Simulation summary

Ge3ZrPtS7 in I4mm by PBEsol -> volume of the conventional unit cell (24 atoms) 529.0 Å³, volume per atom 22.04 Å³
perite BiClO2Pb by LDA -> volume of the conventional unit cell 368.0 Å³, number of formula units Z 4
AlN6Sc5 in Cm, no. 8 by PET-OMAD-S (machine-learned potential) -> volume of the conventional unit cell 302.6 Å³, number of atoms in the cell 24, volume per atom 12.61 Å³
IrPt3 in Pm-3m, no. 221 by SevenNet-l3i5 (machine-learned potential) -> volume of the conventional unit cell 61.64 Å³, number of formula units Z 1, volume per atom 15.41 Å³